Computed values

We ran DFT (r2SCAN) on Pa4AmO10 (R-3m) and found that its states at the Fermi level per eV per atom of its element (Pa 6d) is 0.088, its states at the Fermi level per eV per atom of its element (Pa 5f) is 1.25, its states at the Fermi level per eV per atom of its element (Am 6d) is 0.038, its states at the Fermi level per eV per atom of its element (Am 5f) is 1.64 and its states at the Fermi level per eV per atom of its element (O 2p) is 0.031.